Simulation summary

GaN–amorphous Ta0.6Zr0.4O2.3 interface; dielectric-dependent PBE0 (remark: a learned potential made the glass); calculated Eg of the dielectric 5.49 eV
SiGe3–amorphous Hf0.9Ti0.1O2 interface; dielectric-dependent PBE0 (remark: a learned potential made the glass; this method failed its lab check); calculated Eg of the dielectric 5.822 eV
3C-SiC–amorphous Hf0.8Ti0.2O1.45N0.36 interface; dielectric-dependent PBE0 (remark: a learned potential made the glass; this method failed its lab check); calculated Eg of the dielectric 4.472 eV